formula, symmetry, theory, result
C49 zirconium disilicide, -, DFT-r2SCAN, conventional cell volume (12 atoms) 201.0 Å³; volume per atom 16.75 Å³
CaBi3O4Cl3, I4mm, r2SCAN+rVV10, cell volume (22 atoms) 400.6 Å³; volume per atom 18.21 Å³
AlWN2, P-3m1, vdW-DF-C09, unit-cell volume 37.24 Å³; number of formula units Z 1
tetragonal Nb2Ta2Na3KO12, P-4m2, SevenNet-l3i5+D3(BJ) (machine-learned potential), volume of the conventional unit cell (20 atoms) 254.1 Å³
rhombohedral Zn2Cd2MgO5, R3m, SevenNet-l3i5 (machine-learned potential), cell volume V (hexagonal axes) 424.2 Å³; number of formula units Z 3
orthorhombic SnHgCuAgSe4, Ama2, DFT-PBEsol, unit cell volume (Z = 4) 823.3 Å³; volume per atom 25.73 Å³
orthorhombic Pd2CaBaO6, Amm2, r2SCAN+D3(BJ), conventional cell volume 245.4 Å³; number of atoms in the cell 20
tetragonal GaCdRh2, P4/mmm, DFT-r2SCAN, unit-cell volume 59.40 Å³; number of atoms in the cell 4; volume per atom 14.85 Å³
SCl2, P21, r2SCAN+D4, unit cell volume 160.5 Å³; number of atoms in the cell 6
tetragonal InCu2Ca2, P4/mbm, DFT-PBE, cell volume V (10 atoms) 229.0 Å³
monoclinic GaAg2Ba8, Cm, DFT-r2SCAN, volume of the conventional unit cell 1098 Å³; number of atoms in the cell 22
tetragonal BiCdK, P4/nmm, DFT (LDA), unit cell volume (6 atoms) 186.4 Å³
monoclinic Ag2SeO3 (silver(I) selenite), Cm, rev-vdW-DF2, conventional cell volume 189.8 Å³; number of formula units Z 2
tetragonal Al3P2Sb, I-4m2, SOGGA, volume of the conventional unit cell 275.3 Å³; number of atoms in the cell 12; volume per atom 22.94 Å³
hexagonal FeHo6Sb2, P-62m, r2SCAN+rVV10, cell volume (9 atoms) 235.1 Å³; volume per atom 26.12 Å³
monoclinic Ti3GeO8, Cm, SevenNet-0 (machine-learned potential), unit cell volume 277.5 Å³; number of atoms in the cell 24; volume per atom 11.56 Å³
monoclinic Sn5Se5S, C2/m, PET-MAD-S 1.6 (machine-learned potential), cell volume (22 atoms) 596.6 Å³
PbCl2-type cadmium difluoride, -, DFT-PBE, unit cell volume (12 atoms) 156.0 Å³; volume per atom 13.00 Å³
Nb, Im-3m, GFN1-xTB (tight binding), unit-cell volume (2 atoms) 38.10 Å³
B2 ZrPd, Pm-3m, DFT-r2SCAN, unit cell volume 37.20 Å³; number of formula units Z 1; volume per atom 18.60 Å³
ZrGeTe3Se, Cmc21, r2SCAN+rVV10, unit cell volume 700.1 Å³; number of atoms in the cell 24
tetragonal GeBiSbS4, I-4m2, DFT-PBE, unit cell volume (Z = 2) 341.6 Å³
cubic AgPt4La, F-43m, DFT-r2SCAN, volume of the conventional unit cell (Z = 4) 445.4 Å³; volume per atom 18.56 Å³
orthorhombic NbFePb2O6, Amm2, r2SCAN+U, unit cell volume (40 atoms) 543.2 Å³
trigonal Zr2SrON2, P-3m1, DFT-r2SCAN, volume of the unit cell 82.20 Å³; number of atoms in the cell 6; volume per atom 13.70 Å³
W2MoNi, P4/mmm, DFT-PBEsol, volume of the unit cell (Z = 1) 57.07 Å³
orthorhombic Co3Fe2Th, Cmmm, DFT-r2SCAN, volume of the unit cell 177.1 Å³; number of formula units Z 2
tetragonal Bi2Se3 (dibismuth triselenide), P-421c, DFT-PBEsol, volume of the conventional unit cell (20 atoms) 618.2 Å³
Fe2Pt3Ni, P4/mmm, PET-OMat-S (machine-learned potential), unit cell volume 82.52 Å³; number of formula units Z 1
rhombohedral Zn7Ca2, R-3m, DFT-r2SCAN, "cell volume (hexagonal axes, Z = 6) 963.9 Å³"
triclinic ReSi2O15P3, P-1, r2SCAN+rVV10, unit cell volume (Z = 2) 548.9 Å³; volume per atom 13.07 Å³
Fr2NaEuBr6, Fm-3m, r2SCAN+rVV10, unit cell volume (40 atoms) 1461 Å³; volume per atom 36.53 Å³